Computed values

CaLa2P2 (P4/mbm)
functional: r2SCAN+rVV10
Vzz at the Ca nucleus: -0.40 ×10²¹ V/m²
η of the EFG at Ca: 0.00
Ca quadrupolar coupling constant CQ (absolute value): 0.397 MHz
highest nuclear quadrupole resonance frequency of calcium: 0.085 MHz
Vzz at the La nucleus: -12.6 ×10²¹ V/m²
η of the EFG at La: 0.12

RaLa3Sc4O11(OH) (Pm)
functional: DFT-r2SCAN
Vzz at the Ra nucleus: -13.2 ×10²¹ V/m²
η of the EFG at Ra: 0.22
Vzz at the H nucleus: 3.79 ×10²¹ V/m²
η of the EFG at H: 0.04
H quadrupolar coupling constant CQ (absolute value): 0.262 MHz
highest nuclear quadrupole resonance frequency of hydrogen: 0.199 MHz

SnVS2 (R-3m)
functional: DFT-r2SCAN
Vzz at the S nucleus: 3.44 ×10²¹ V/m²
η of the EFG at S: 0.32
S quadrupolar coupling constant CQ (absolute value): 5.78 MHz
highest nuclear quadrupole resonance frequency of sulfur: 2.94 MHz

Y2IrAuC (P4/mmm)
functional: DFT-r2SCAN
Vzz at the Y nucleus: -12.9 ×10²¹ V/m²
η of the EFG at Y: 0.49
Vzz at the C nucleus: -3.54 ×10²¹ V/m²
η of the EFG at C: 0.00

C6H9Cl3N2O5Sn (P-1)
functional: r2SCAN+rVV10
Vzz at the Sn nucleus: -2.09 ×10²¹ V/m²
η of the EFG at Sn: 0.34

Sr2TlSi2 (Cmmm)
functional: DFT-r2SCAN
Vzz at the Si nucleus: -1.77 ×10²¹ V/m²
η of the EFG at Si: 0.18

MgHf2Pd2 (P4/mbm)
functional: DFT-r2SCAN
Vzz at the Mg nucleus: 1.23 ×10²¹ V/m²
η of the EFG at Mg: 0.00
Mg quadrupolar coupling constant CQ (absolute value): 5.94 MHz
highest nuclear quadrupole resonance frequency of magnesium: 1.78 MHz
Vzz at the Hf nucleus: -14.7 ×10²¹ V/m²
η of the EFG at Hf: 0.76

Zr3N2 (Immm)
functional: DFT-r2SCAN
Vzz at the N nucleus: -0.63 ×10²¹ V/m²
η of the EFG at N: 0.79
N quadrupolar coupling constant CQ (absolute value): 0.312 MHz
highest nuclear quadrupole resonance frequency of nitrogen: 0.295 MHz

Y2Sn3 (P4/m)
functional: DFT-r2SCAN
Vzz at the Y nucleus: -2.66 ×10²¹ V/m²
η of the EFG at Y: 0.27

Na2CaLuF8 (I-4m2)
functional: DFT-r2SCAN
Vzz at the Ca nucleus: -0.58 ×10²¹ V/m²
η of the EFG at Ca: 0.00
Ca quadrupolar coupling constant CQ (absolute value): 0.572 MHz
highest nuclear quadrupole resonance frequency of calcium: 0.123 MHz
Vzz at the Lu nucleus: -1.00 ×10²¹ V/m²
η of the EFG at Lu: 0.00

Nb2NiIr (P4/mmm)
functional: DFT-r2SCAN
Vzz at the Nb nucleus: 2.90 ×10²¹ V/m²
Nb quadrupolar coupling constant CQ (absolute value): 22.4 MHz
highest nuclear quadrupole resonance frequency of niobium: 3.73 MHz
Vzz at the Ni nucleus: -3.02 ×10²¹ V/m²
η of the EFG at Ni: 0.00

ordered SrCu2Ga1.5Al0.5 (P-4m2)
functional: DFT-r2SCAN
Vzz at the Sr nucleus: 0.97 ×10²¹ V/m²
η of the EFG at Sr: 0.67
Sr quadrupolar coupling constant CQ (absolute value): 7.12 MHz
highest nuclear quadrupole resonance frequency of strontium: 1.14 MHz
Vzz at the Al nucleus: -1.37 ×10²¹ V/m²
η of the EFG at Al: 0.00

Sr6N2Te3 (I4/mmm)
functional: r2SCAN+rVV10
Vzz at the N nucleus: -0.077 ×10²¹ V/m²
η of the EFG at N: 0.00
N quadrupolar coupling constant CQ (absolute value): 0.038 MHz
highest nuclear quadrupole resonance frequency of nitrogen: 0.029 MHz

VW4Si10 (I4/mmm)
functional: DFT-r2SCAN
Vzz at the V nucleus: -3.07 ×10²¹ V/m²
η of the EFG at V: 0.00
V quadrupolar coupling constant CQ (absolute value): 3.86 MHz
highest nuclear quadrupole resonance frequency of vanadium: 0.827 MHz

ScHf2Pd9 (P4/mmm)
functional: DFT-r2SCAN
Vzz at the Sc nucleus: 0.23 ×10²¹ V/m²
η of the EFG at Sc: 0.00
Sc quadrupolar coupling constant CQ (absolute value): 1.21 MHz
highest nuclear quadrupole resonance frequency of scandium: 0.260 MHz

WCoRuIr (Pmmm)
functional: DFT-r2SCAN
Vzz at the W nucleus: -5.55 ×10²¹ V/m²

La4Sn2C (I4/mmm)
functional: DFT-r2SCAN
Vzz at the Sn nucleus: -7.90 ×10²¹ V/m²
η of the EFG at Sn: 0.00
Vzz at the C nucleus: 1.25 ×10²¹ V/m²
η of the EFG at C: 0.00

RbAuPSeS2 (C2/m)
functional: r2SCAN+rVV10
Vzz at the Se nucleus: 50.8 ×10²¹ V/m²
η of the EFG at Se: 0.14
Vzz at the S nucleus: 17.1 ×10²¹ V/m²
η of the EFG at S: 0.94
S quadrupolar coupling constant CQ (absolute value): 28.7 MHz
highest nuclear quadrupole resonance frequency of sulfur: 16.4 MHz

Ti2NiAl3 (P6_3/mmc)
functional: DFT-r2SCAN
Vzz at the Ti nucleus: -0.94 ×10²¹ V/m²
η of the EFG at Ti: 0.00
Ti quadrupolar coupling constant CQ (absolute value): 5.62 MHz
highest nuclear quadrupole resonance frequency of titanium: 1.20 MHz
Vzz at the Ni nucleus: 1.10 ×10²¹ V/m²
η of the EFG at Ni: 0.00

C7H6CuIN4 (P-1)
functional: r2SCAN+rVV10
Vzz at the Cu nucleus: -7.50 ×10²¹ V/m²
η of the EFG at Cu: 0.50
Cu quadrupolar coupling constant CQ (absolute value): 39.9 MHz
highest nuclear quadrupole resonance frequency of copper: 20.8 MHz
Vzz at the I nucleus: 26.2 ×10²¹ V/m²
η of the EFG at I: 0.40

Na2LaAcS4 (P2/m)
functional: r2SCAN+rVV10
Vzz at the La nucleus: 4.52 ×10²¹ V/m²
η of the EFG at La: 0.15
La quadrupolar coupling constant CQ (absolute value): 22.5 MHz
highest nuclear quadrupole resonance frequency of lanthanum: 4.81 MHz
Vzz at the Ac nucleus: 12.5 ×10²¹ V/m²
η of the EFG at Ac: 0.29